Computed values

crystal; symmetry; functional; remark; result
LiNdSb₂; P4/nmm, #129; r2SCAN+rVV10; -; volume of the conventional unit cell (Z = 2) 203.1 Å³
ZnTe; P42/mnm; bond-order (force field); -; "volume of the conventional unit cell (Z = 4) 236.1 Å³; volume per atom 29.52 Å³"
Li₂CdGeSe₂Te₂; C2, #5; GGA-PBEsol; -; "volume of the conventional unit cell 440.2 Å³; number of formula units Z 2; volume per atom 27.51 Å³"
CuW3; Fm-3m; PW91; -; "volume of the conventional unit cell 245.2 Å³; number of atoms in the cell 16"
ZnSnPAs; Cc, #9; PET-OMAD-S (machine-learned potential); -; volume of the conventional unit cell (Z = 4) 377.5 Å³
Pt₈In₂P; P4/mmm, #123; GGA-PBE; -; "volume of the conventional unit cell 179.4 Å³; number of formula units Z 1; volume per atom 16.30 Å³"
Ga₈Al₇BiAs₈P₈; P1, #1; HSEsol; -; volume of the conventional unit cell (32 atoms) 698.6 Å³
CsCaInBr₂Cl₄; C2, #5; r²SCAN; -; volume of the conventional unit cell (Z = 2) 665.1 Å³
ordered Cd₀.₅Zn₀.₅GeO₃; R-3, #148; r²SCAN; -; volume of the conventional unit cell (hexagonal axes, 60 atoms) 635.4 Å³
CoPdCu₂In; P3m1, #156; GGA-PBEsol; not the ground state; volume of the conventional unit cell (Z = 1) 73.31 Å³
pyrite-type ZnSe₂; Pa-3, #205; GGA-PBEsol; -; "volume of the conventional unit cell 243.3 Å³; number of atoms in the cell 12"
BaAu₂PbO₄; C2/m, #12; SevenNet-l3i5 (machine-learned potential); -; "volume of the conventional unit cell 321.9 Å³; number of formula units Z 2"
Ba₂CaWO₆; I4/m, #87; r²SCAN; -; volume of the conventional unit cell (20 atoms) 296.6 Å³
Na₃Li₄Cu₁₀; P4/mmm, #123; r²SCAN; -; volume of the conventional unit cell (17 atoms) 295.0 Å³
Nd₄Zr₃O₁₂; P-1, #2; r²SCAN; -; "volume of the conventional unit cell (Z = 1) 274.2 Å³; volume per atom 14.43 Å³"
Ga₃AsSb₂; Imm2, #44; BLYP; -; volume of the conventional unit cell (12 atoms) 360.9 Å³
TiB; Pnma, #62; MS2; -; volume of the conventional unit cell (8 atoms) 84.16 Å³
KTmS2; R-3m; GGA-PBEsol; -; volume of the conventional unit cell (hexagonal axes, Z = 3) 295.4 Å³
In₃BN₂P₂; P3m1, #156; r2SCAN+D3(BJ); -; volume of the conventional unit cell (8 atoms) 134.8 Å³
VPd₈Al₂; C2/m, #12; r²SCAN; -; "volume of the conventional unit cell 320.8 Å³; number of atoms in the cell 22"
Co3Cu; I4/mmm; MACE-MPA-0 (machine-learned potential); -; "volume of the conventional unit cell 89.57 Å³; number of atoms in the cell 8"
FeSbS₄; Cmmm, #65; MACE-MPA-0 (machine-learned potential); -; volume of the conventional unit cell (12 atoms) 244.8 Å³
Sr₄Sn₄AsP₃; Cm, #8; MACE-MPA-0 (machine-learned potential); -; "volume of the conventional unit cell 695.4 Å³; number of formula units Z 2"
YZr₂Co₂; I4/mmm, #139; GGA-PBEsol; -; volume of the conventional unit cell (Z = 2) 189.2 Å³